Simulation summary

1. In2Ag2SeS3 (space group C2, monoclinic), antisite silver on the indium sublattice (AgIn): HSE06 hybrid DFT transition level ε(-1/-2) measured from the VBM 0.90 eV, transition level ε(-1/-2) measured down from the CBM 0.44 eV
2. Y(HSeO3)(SeO3)·2H2O (space group P212121, orthorhombic): r2SCAN+rVV10 pressure coefficient of the band gap dE_g/dP -3.2 meV/GPa, calculated band gap volume deformation potential 0.12 eV, calculated dE_g^dir/d ln V 0.15 eV, modulus of hydrostatic compression 37.1 GPa